Compound, Space group, Functional, Unit-cell volume [Å³], Number of formula units Z, Volume per atom [Å³]
TiZrSi2, #65, PET-OMAD-S (machine-learned potential), 127.0, 2, 15.87